DFT results

DFT-r2SCAN run on Ca2IrPt3Ge4 [P-4m2] finished: plasma frequency = 4.40 eV, rms Fermi velocity = 6.55 ×10⁵ m/s, resistivity times mean free path = 17.0 ×10⁻¹⁶ Ω m², lowest plasma frequency = 2.32 eV, highest plasma frequency = 5.14 eV, resistivity times mean free path along best axis = 12.4 ×10⁻¹⁶ Ω m²
DFT-r2SCAN run on La2CoRh3As4 [P-4m2] finished: plasma frequency = 2.17 eV, rms Fermi velocity = 2.88 ×10⁵ m/s, resistivity times mean free path = 34.8 ×10⁻¹⁶ Ω m², lowest plasma frequency = 1.57 eV, highest plasma frequency = 2.42 eV, resistivity times mean free path along best axis = 29.4 ×10⁻¹⁶ Ω m²
DFT-r2SCAN run on SrMg2Ni9 [R-3m] finished: plasma frequency = 3.46 eV, rms Fermi velocity = 2.89 ×10⁵ m/s, resistivity times mean free path = 13.9 ×10⁻¹⁶ Ω m², lowest plasma frequency = 3.04 eV, highest plasma frequency = 3.65 eV, resistivity times mean free path along best axis = 12.6 ×10⁻¹⁶ Ω m²
DFT-r2SCAN run on Fe6NiIr [P4/mmm] finished: plasma frequency = 4.94 eV, rms Fermi velocity = 5.51 ×10⁵ m/s, resistivity times mean free path = 14.7 ×10⁻¹⁶ Ω m², lowest plasma frequency = 4.80 eV, highest plasma frequency = 5.01 eV, resistivity times mean free path along best axis = 14.2 ×10⁻¹⁶ Ω m²
DFT-r2SCAN run on Mg3Ag2Ga2 [Immm] finished: plasma frequency = 6.29 eV, rms Fermi velocity = 10.2 ×10⁵ m/s, resistivity times mean free path = 13.6 ×10⁻¹⁶ Ω m², lowest plasma frequency = 5.31 eV, highest plasma frequency = 7.20 eV, resistivity times mean free path along best axis = 11.0 ×10⁻¹⁶ Ω m²
DFT-r2SCAN run on BaSrGa4 [P6/mmm] finished: plasma frequency = 3.35 eV, rms Fermi velocity = 4.84 ×10⁵ m/s, resistivity times mean free path = 23.6 ×10⁻¹⁶ Ω m², lowest plasma frequency = 1.78 eV, highest plasma frequency = 3.91 eV, resistivity times mean free path along best axis = 17.9 ×10⁻¹⁶ Ω m²
DFT-r2SCAN run on La2MgAl [Imm2] finished: plasma frequency = 3.39 eV, rms Fermi velocity = 3.65 ×10⁵ m/s, resistivity times mean free path = 17.3 ×10⁻¹⁶ Ω m², lowest plasma frequency = 2.67 eV, highest plasma frequency = 4.04 eV, resistivity times mean free path along best axis = 12.6 ×10⁻¹⁶ Ω m²
DFT-r2SCAN run on La2Ni4BiAs3 [P-4m2] finished: plasma frequency = 3.29 eV, rms Fermi velocity = 4.15 ×10⁵ m/s, resistivity times mean free path = 20.5 ×10⁻¹⁶ Ω m², lowest plasma frequency = 2.64 eV, highest plasma frequency = 3.57 eV, resistivity times mean free path along best axis = 16.8 ×10⁻¹⁶ Ω m²
DFT-r2SCAN run on ZrPd6Pt2 [P42/mnm] finished: plasma frequency = 4.05 eV, rms Fermi velocity = 3.10 ×10⁵ m/s, resistivity times mean free path = 11.6 ×10⁻¹⁶ Ω m², lowest plasma frequency = 3.75 eV, highest plasma frequency = 4.19 eV, resistivity times mean free path along best axis = 11.0 ×10⁻¹⁶ Ω m²
DFT-r2SCAN run on Zr2CuGe4 [Cmcm] finished: plasma frequency = 3.50 eV, rms Fermi velocity = 5.54 ×10⁵ m/s, resistivity times mean free path = 23.6 ×10⁻¹⁶ Ω m², lowest plasma frequency = 2.25 eV, highest plasma frequency = 4.09 eV, resistivity times mean free path along best axis = 17.8 ×10⁻¹⁶ Ω m²
DFT-r2SCAN run on ScVAs [Pnma] finished: plasma frequency = 2.48 eV, rms Fermi velocity = 2.72 ×10⁵ m/s, resistivity times mean free path = 22.5 ×10⁻¹⁶ Ω m², lowest plasma frequency = 1.80 eV, highest plasma frequency = 3.15 eV, resistivity times mean free path along best axis = 13.3 ×10⁻¹⁶ Ω m²
r²SCAN+rVV10 run on Sr2CaAgN [P4/mmm] finished: plasma frequency = 3.35 eV, rms Fermi velocity = 4.59 ×10⁵ m/s, resistivity times mean free path = 21.9 ×10⁻¹⁶ Ω m², lowest plasma frequency = 3.22 eV, highest plasma frequency = 3.41 eV, resistivity times mean free path along best axis = 21.6 ×10⁻¹⁶ Ω m²
DFT-r2SCAN run on Sr2Al7 [P-3m1] finished: plasma frequency = 4.14 eV, rms Fermi velocity = 5.91 ×10⁵ m/s, resistivity times mean free path = 18.2 ×10⁻¹⁶ Ω m², lowest plasma frequency = 2.82 eV, highest plasma frequency = 4.67 eV, resistivity times mean free path along best axis = 14.6 ×10⁻¹⁶ Ω m²
DFT-r2SCAN run on Zr3SnN [Cmcm] finished: plasma frequency = 3.39 eV, rms Fermi velocity = 4.54 ×10⁵ m/s, resistivity times mean free path = 20.1 ×10⁻¹⁶ Ω m², lowest plasma frequency = 2.23 eV, highest plasma frequency = 4.80 eV, resistivity times mean free path along best axis = 10.4 ×10⁻¹⁶ Ω m²
DFT-r2SCAN run on Ti8AlBi2 [C2/m] finished: plasma frequency = 1.23 eV, rms Fermi velocity = 1.47 ×10⁵ m/s, resistivity times mean free path = 52.1 ×10⁻¹⁶ Ω m², lowest plasma frequency = 1.12 eV, highest plasma frequency = 1.33 eV, resistivity times mean free path along best axis = 45.9 ×10⁻¹⁶ Ω m²
DFT-r2SCAN run on Ti2VPd [P4/mmm] finished: plasma frequency = 2.93 eV, rms Fermi velocity = 2.44 ×10⁵ m/s, resistivity times mean free path = 15.7 ×10⁻¹⁶ Ω m², lowest plasma frequency = 2.35 eV, highest plasma frequency = 3.18 eV, resistivity times mean free path along best axis = 14.0 ×10⁻¹⁶ Ω m²
DFT-r2SCAN run on Sc4MoSi3 [I4/mcm] finished: plasma frequency = 2.38 eV, rms Fermi velocity = 2.34 ×10⁵ m/s, resistivity times mean free path = 23.4 ×10⁻¹⁶ Ω m², lowest plasma frequency = 2.20 eV, highest plasma frequency = 2.69 eV, resistivity times mean free path along best axis = 21.7 ×10⁻¹⁶ Ω m²
DFT-r2SCAN run on SrY2Ag2 [P4/mbm] finished: plasma frequency = 2.31 eV, rms Fermi velocity = 2.35 ×10⁵ m/s, resistivity times mean free path = 24.4 ×10⁻¹⁶ Ω m², lowest plasma frequency = 2.15 eV, highest plasma frequency = 2.62 eV, resistivity times mean free path along best axis = 18.9 ×10⁻¹⁶ Ω m²
DFT-r2SCAN run on Ni5SnSb [P4/mmm] finished: plasma frequency = 3.86 eV, rms Fermi velocity = 3.95 ×10⁵ m/s, resistivity times mean free path = 13.7 ×10⁻¹⁶ Ω m², lowest plasma frequency = 3.56 eV, highest plasma frequency = 4.40 eV, resistivity times mean free path along best axis = 10.6 ×10⁻¹⁶ Ω m²
DFT-r2SCAN run on Ta2VRu [Fm-3m] finished: plasma frequency = 4.88 eV, rms Fermi velocity = 5.51 ×10⁵ m/s, resistivity times mean free path = 12.0 ×10⁻¹⁶ Ω m², spin polarisation of current = -65 %
DFT-r2SCAN run on Zr2Rh2In3 [C2/m] finished: plasma frequency = 3.18 eV, rms Fermi velocity = 3.87 ×10⁵ m/s, resistivity times mean free path = 20.9 ×10⁻¹⁶ Ω m², lowest plasma frequency = 2.32 eV, highest plasma frequency = 3.60 eV, resistivity times mean free path along best axis = 16.4 ×10⁻¹⁶ Ω m²
DFT-r2SCAN run on FeCrN2 [I-42d] finished: plasma frequency = 2.34 eV, rms Fermi velocity = 2.87 ×10⁵ m/s, resistivity times mean free path = 28.4 ×10⁻¹⁶ Ω m², lowest plasma frequency = 2.11 eV, highest plasma frequency = 2.44 eV, resistivity times mean free path along best axis = 27.1 ×10⁻¹⁶ Ω m²
DFT-r2SCAN run on CoPd12Pt3 [P4/mmm] finished: plasma frequency = 5.51 eV, rms Fermi velocity = 3.67 ×10⁵ m/s, resistivity times mean free path = 7.64 ×10⁻¹⁶ Ω m², lowest plasma frequency = 5.23 eV, highest plasma frequency = 5.65 eV, resistivity times mean free path along best axis = 7.28 ×10⁻¹⁶ Ω m²
DFT-r2SCAN run on MgVNi6 [P4/mmm] finished: plasma frequency = 2.54 eV, rms Fermi velocity = 2.13 ×10⁵ m/s, resistivity times mean free path = 20.8 ×10⁻¹⁶ Ω m², lowest plasma frequency = 1.93 eV, highest plasma frequency = 2.79 eV, resistivity times mean free path along best axis = 18.8 ×10⁻¹⁶ Ω m²